Computed values

When WRu2Zn in Fm-3m is calculated with r2SCAN, the energy of formation is -0.2 eV per atom. We ran BEEF-vdW on Sr2CaWO6 in P21/c and found that its energy of formation is -2.9 eV per atom. We ran r2SCAN on tetragonal PdCu4 in P4_2/m, tetragonal and found that its energy of formation is -0.1 eV per atom. We ran PBEsol on rhombohedral WC2 in R-3m, rhombohedral and found that its energy of formation is 1.1 eV per atom. We ran r2SCAN+U+rVV10 on monoclinic MnIn2I4 in P2_1/m, monoclinic and found that its energy of formation is -0.6 eV per atom. When orthorhombic Cu4In in Imma, orthorhombic is calculated with r2SCAN, the energy of formation is 0.0 eV per atom. We ran r2SCAN on cubic La2Bi2O7 in Fd-3m, cubic and found that its energy of formation is -2.3 eV per atom. We ran r2SCAN+rVV10 on vacancy-ordered double perovskite cesium palladium(IV) bromide and found that its energy of formation is -1.2 eV per atom. We ran r2SCAN on orthorhombic Pt3Au6Zn2Hg in Cmm2, orthorhombic and found that its energy of formation is -0.1 eV per atom. We ran r2SCAN on alpha-nitrate of potash in Pnma, orthorhombic and found that its energy of formation is -1.1 eV per atom. Experimentally, it has a formation enthalpy of -117.76 kcal/mol (niter, 298 K). When MgV4O10 in P-1 is calculated with r2SCAN+U, the energy of formation is -2.5 eV per atom. We ran r2SCAN on trigonal Ta3W3C2N4 in P3m1, trigonal and found that its energy of formation is -0.8 eV per atom.